[HSE06] fayalite (Fe2SiO4): magnetic moment per formula unit = 0.00 μB
[r2SCAN+rVV10] InGa5Sb29 (P3m1): magnetic moment = 0.00 μB per formula unit